## BaY2ZnO5 [No. 62]
r2SCAN meta-GGA results
energy above the ground-state hull: 1 meV/atom
E_coh: 6.05 eV per atom
crystal density: 6.14 g/cm³

## ZnInGaTe2Se2 [No. 1]
HSE06+SOC results
Seebeck coefficient at zero doping and T = 900 K: -617 uV/K